r2SCAN+rVV10 with HSE06 band edges gives CaMg₂Sb₂(0001) [P-3m1] on a SrMg₂Sb₂(0001) [P-3m1] substrate, coincidence cell 2 a ΔE_v (film relative to the substrate) of 0.125 eV and a ΔE_c (film relative to the substrate) of 0.00446 eV.
r2SCAN, from the Fermi surface predicts that RuTa₄ (space group R-3m) has an average unscreened plasma frequency of 5.20 eV.
r2SCAN with HSE06 band edges gives the point defect C_{O} in pyrite-type tin dioxide (space group Pa-3) (in the growth limit that most favours this defect) (remark: further charges may be stable) an energy of formation for net charge +4 with the electron chemical potential at the VBM of -6.13 eV, an energy of formation for net charge +3 with the electron chemical potential at the VBM of -3.65 eV and an energy of formation for net charge 0 with the electron chemical potential at the VBM of 3.97 eV.
r2SCAN+rVV10 predicts that AgGaSnSe4 (space group I-4) (at 600 K) has a frequency below which phonons contribute 50% of κ_L in 100 nm grains of 28 1/cm and a frequency below which phonons contribute 90% of κ_L in 100 nm grains of 64 1/cm.
r2SCAN meta-GGA gives TbPt2Si2 (space group I4/mmm) a partial DOS of Tb 5d states at E_F per eV and Tb atom of 0.63, a partial DOS of Pt 5d states at E_F per eV and Pt atom of 0.50 and a partial DOS of Si 3p states at E_F per eV and Si atom of 0.33.
r2SCAN+U and HSE06 gives double perovskite bismuth iron chromium oxide an elastic modulus c15 of 5.1 GPa.
r2SCAN meta-GGA gives Ag₃SeS (space group P-1) an average volume per atom of 21.7 Å^3/atom.
r2SCAN and r2SCAN+rVV10 predicts that SnN₂Se₂ (space group C2/m) has a static k value of 9.7.
r2SCAN meta-GGA gives zinc silicate (Zn₂SiO₄) (space group I-42m) (T = 600 K) a 50% thermal conductivity accumulation frequency of 58 1/cm and a 90% thermal conductivity accumulation frequency of 117 1/cm.
r2SCAN meta-GGA predicts that Ir₅Cr₂Mo (space group Fmm2) has a zz component of the Mo electric-field-gradient tensor in its principal axis system of -1.77 ×10²¹ V/m², a Mo NQCC (absolute value) of 0.942 MHz, a highest pure quadrupole resonance frequency of molybdenum of 0.282 MHz, a zz component of the Cr electric-field-gradient tensor in its principal axis system of 0.95 ×10²¹ V/m² and a Cr-site field-gradient asymmetry parameter of 0.92.
r2SCAN+rVV10 gives CuSe₆F₂ (space group P-1) a mean Cu Bader volume of 13.9 Å^3, a mean Se Bader volume of 25.9 Å^3 and a mean F Bader volume of 14.6 Å^3.
r2SCAN+U predicts that LiFeCO₇S (space group P2₁) has an average volume per atom of 14.4 Å^3/atom.
r2SCAN+rVV10 predicts that zirconium diiodide (ZrI₂) (space group P-1) has a mean Zr Bader volume of 18.3 Å^3 and a mean I Bader volume of 42.6 Å^3.
DFT (PBEsol) predicts that PtRu₃GeSi₃ (space group P4mm) has an average volume per atom of 13.1 Å^3/atom.
r2SCAN meta-GGA predicts that RhK₄O₅ (space group I4) has a heat of formation of -1.26 eV/atom.
r2SCAN with HSE06 band edges gives the point defect C_{O} in Hf₃O₃N₂ (space group Cm) (at (0.17, 0, 0.87), Wyckoff 2a) (remark: further charges may be stable) an E_ZPL (electron capture, initial charge +2) of 2.67 eV, a lattice relaxation energy for electron capture by the +2 charge state of 0.92 eV, a mean phonon energy of the q → q − 1 electron-capture transition with q = +2 of 90 meV, a classical energy barrier to non-radiative electron capture by the defect in charge state +2 of 0.84 eV, a luminescence peak if a centre of charge +2 captures an electron radiatively of 1.76 eV and a FWHM at 300 K of the luminescence from electron capture by a centre of charge +2 of 0.70 eV.
r2SCAN+rVV10 predicts that Sb3AsSe6 (space group P21/m) has a density of states effective mass of holes of 1.0 mₑ, an effective DOS N_v (T = 300 K) of 2.6e+19 per cm³ and an energy offset between the first and second valence bands of 0.22 eV.
r2SCAN meta-GGA gives NaReN2 (space group P63/mmc) (temperature: 300) a κ_L,c(300 K) from DFT (r2SCAN) + phonon BTE of 8.95 W/m-K.
r2SCAN meta-GGA gives Sr2GaSi2 (space group C2/m) a heat of formation of -0.48 eV/atom.
r2SCAN+rVV10 shifted to the HSE06 gap predicts that AcLaRb₂Se₄ (space group P2/m) has a direct absorption onset at α = 1 μm⁻¹ of 3.35 eV, a calculated onset energy in excess of the band gap E_g of 0.24 eV, a direct absorption onset at α = 10 μm⁻¹ of 3.51 eV, a direct absorption coefficient at 589 nm of 0.00 per μm and an ideal solar cell efficiency for a 0.5 μm thick absorber with direct absorption only of 1.9 %.
r2SCAN+U predicts that Ba2Eu2Cu2Ti2O11 (space group P4/mmm) has a partial DOS of Ba 5d states at E_F per eV and Ba atom of 0.008, a partial DOS of Eu 5d states at E_F per eV and Eu atom of 0.010, a partial DOS of Eu 4f states at E_F per eV and Eu atom of 1.93, a partial DOS of Cu 3d states at E_F per eV and Cu atom of 0.098, a partial DOS of Ti 3d states at E_F per eV and Ti atom of 0.012 and a partial DOS of O 2p states at E_F per eV and O atom of 0.14.
PBEsol+DMFT predicts that Au₅Ti (space group Cmmm) has a largest local d moment surviving at long times in the paramagnet of 0.666 μB, a maximum short-time (τ = 0) d-shell moment of 1.735 μB and a mass enhancement factor of 1.443.
r2SCAN+rVV10 gives Y₆Ge₂TeSe₃ (space group C2/m) a DOS at E_F of 0.28 per eV per atom.
r2SCAN with HSE06 band edges gives the point defect O_{P} in Zn₂Si₂AsP₃ (space group C2) (4c site (0.25, 0.76, 0.27), most favorable growth conditions for this defect) an energy of defect formation with the Fermi level at the gap centre of 2.02 eV.
rev-vdW-DF2 gives GaBNP (space group C2/m) an average electron effective mass of 0.42 mₑ.
r2SCAN meta-GGA predicts that WRhYO₆ (space group P2₁) has a heat of formation of -2.30 eV/atom.
r2SCAN meta-GGA gives TlKS (space group P3m1) an average volume per atom of 32.0 Å^3/atom.
r2SCAN+rVV10 with HSE06 band edges gives P42/nmc ZrO2(101) on I4/mmm Ca4P2O(110) a ΔE_v (film relative to the substrate) of -4.50 eV and a ΔE_c (film relative to the substrate) of -0.847 eV.
anisotropic Eliashberg theory in r2SCAN gives Dy₃CS₂ (space group C2/m) (spin-orbit: if heavy) an anisotropic Eliashberg Tc with the r2SCAN functional (incl. SOC correction, if any) of 0.1 K.
r2SCAN+U+rVV10 shifted to the HSE06 gap predicts that Tl2HgVCl6 (space group I4/m) has an ordinary index n_o at 589 nm (E ⊥ c) of 2.42 and a refractive index for 589 nm light polarised parallel to the c-axis of 2.09.
PET-OMAD-S (machine-learned potential) gives Ga₃In₂As₄Sb (space group R3m) (+2% biaxial strain in (0001), no Poisson relaxation) a frequency of the lowest Γ-point optical mode (negative values denote imaginary frequencies) of 31.17 1/cm.
r2SCAN meta-GGA gives SnCd₂S₂Te (space group P3m1) a heat of formation of -0.47 eV/atom.